| crystal | space group | case | functional | remark | result |
|---|---|---|---|---|---|
| Ge2 Ni7 Zn6 | Fd-3m | - | r2SCAN meta-GGA | - | highest mode slope 4.1 cm-1/GPa; highest mode Gruneisen parameter 2.32; least Gruneisen parameter of modes from 50 cm-1 0.9; bulk modulus 158 GPa |
| Ca1 O6 Sr2 Te1 | R-3 | - | r2SCAN meta-GGA | - | mean on site force constant (Sr) 97 N/m; mean on site force constant (Ca) 186 N/m; mean on site force constant (Te) 776 N/m; mean on site force constant (O) 200 N/m |
| Cu2 F8 Sn1 | C2/m | - | r2SCAN meta-GGA | - | energy above hull 49 meV/atom; cohesive energy 3.82 eV/atom; density 4.83 g/cm³; formation energy with spin-orbit coupling -2.177 eV/atom |
| Cu1 Mg1 Sc2 | P4/mmm | - | r2SCAN meta-GGA | - | mean Bader basin volume (Sc) 14.7 Å³; mean Bader basin volume (Mg) 25.4 Å³; mean Bader basin volume (Cu) 26.6 Å³ |
| K2CdNiF6 | Fm-3m | - | r2SCAN+U | - | largest spin moment within a sphere 1.74 μB |
| Ag4 Ge2 Sr1 | Cmmm | - | r2SCAN meta-GGA | - | field gradient Vzz (Sr) 1.15 ×10²¹ V/m²; field gradient's asymmetry (Sr) 0.26; quadrupole coupling size (Sr) 8.46 MHz; highest NQR line (Sr) 1.40 MHz; field gradient Vzz (Ge) 7.83 ×10²¹ V/m²; field gradient's asymmetry (Ge) 0.04 |
| Pd2Pt5In | Pbam | - | r2SCAN meta-GGA | - | mean Bader basin volume (Pd) 14.4 Å³; mean Bader basin volume (Pt) 16.6 Å³; mean Bader basin volume (In) 13.0 Å³ |
| Ta1 W3 | R-3m | - | r2SCAN meta-GGA | - | field gradient Vzz (Ta) 7.04 ×10²¹ V/m²; field gradient's asymmetry (Ta) 0.00; quadrupole coupling size (Ta) 540 MHz; highest NQR line (Ta) 116 MHz; field gradient Vzz (W) 5.57 ×10²¹ V/m²; field gradient's asymmetry (W) 0.88 |
| Co1 Cr6 Rh1 | P-4m2 | 2/2 superlattice | r2SCAN meta-GGA | doubtful | volume 11.9 Å³ per atom |
| Cr4 Si7 Zr4 | I4/mmm | - | r2SCAN meta-GGA | - | net magnetic moment 0.00 μB per atom |
| Cd1 Hg1 Se6 Zn4 | P3m1 | - | HSE06 hybrid DFT | - | theoretical band gap 1.15 eV |
| melt-quenched amorphous silicon-nitrogen (42.9 at.% Si and 57.1 at.% N) | - | Mg substitutional on Si, averaged over sites, EF − Ev = 0, reservoirs hcp Mg and elemental Si | r2SCAN meta-GGA | the same calculation in HSE06 failed its lab check in oxides; a learned potential made the glass | formation energy (charge -1) 2.71 eV; formation energy (charge -2) 3.30 eV |
| FeCr2S4 | C2/m | (100) surface, ending in half a plane of Fe over 2 S | r2SCAN meta-GGA | - | work function 3.91 eV |
| orthorhombic OsB₂(010) | Pmmn | terminated by a half-occupied layer of Os, with B beneath | r2SCAN meta-GGA | - | surface energy 3.77 J/m² |
| La4PdZn | P4/mcc | - | r2SCAN meta-GGA | - | field gradient Vzz (Pd) -3.70 ×10²¹ V/m²; field gradient's asymmetry (Pd) 0.00; quadrupole coupling size (Pd) 59.0 MHz; highest NQR line (Pd) 17.7 MHz |
| C1 In1 Sc2 Y1 | P4/mmm | - | r2SCAN meta-GGA | - | band centre from the Fermi level (filled shells, In 5p) -1.38 eV; electrons per atom (filled shells, C 2p) 3.5; band centre from the Fermi level (filled shells, C 2p) -2.26 eV |
| Al5 La2 Zn12(10-11) | R-3m | - | r2SCAN meta-GGA | - | surface energy 0.95 J/m² |
| Mg4Zn2Te3S3 | P1 | - | r2SCAN meta-GGA | - | density 3.721 g/cm³; mean distance to the nearest neighbour 2.475 Å; lattice constant a 7.196 Å; lattice constant b 7.290 Å; lattice constant c 7.329 Å; mean distance from the Zn site to its 4 nearest neighbours 2.485 Å |
| ordered Ba₀.₂₅Sr₀.₅Ca₀.₂₅Ir | Pm | 1/1 superlattice | DFT-LDA | - | theoretical band gap 0.00 eV |
| LaPdPtIn2 | P4/nmm | - | r2SCAN meta-GGA | - | absorption of a small sphere in water (400 to 700 nm) 25 μm²/μm³; absorption of a small sphere in water (700 to 1350 nm) 6.2 μm²/μm³ |
| B1 Ga1 N1 P1 | P3m1 | - | WC | - | hole mass (harmonic mean over directions) 0.396 m_e |
| Bi7 Co1 Ni8 Y8 | F-43m | - | r2SCAN meta-GGA | - | net magnetic moment 0.00 μB per atom |
| C₃H₅N₂NaO₄S | P2₁/c | - | r2SCAN+rVV10 | - | mean Bader basin volume (Na) 8.3 Å³; mean Bader basin volume (C) 9.9 Å³; mean Bader basin volume (O) 18.0 Å³; mean Bader basin volume (N) 13.5 Å³; mean Bader basin volume (H) 3.4 Å³; mean Bader basin volume (S) 4.9 Å³ |
| C6H4BrNO2 | P21/c | - | r2SCAN+rVV10 | - | energy above hull 286 meV/atom; cohesive energy 5.09 eV/atom; density 2.19 g/cm³ |